Simulation summary

SOGGA run on orthorhombic FeMnNi3 intermetallic in Cmcm, #63 finished: density of states within about 0.2 eV of the Fermi level = 0.877 states/eV per atom, spin polarisation near the Fermi level = -44.27 %, largest spin moment on one atom = 3.192 μB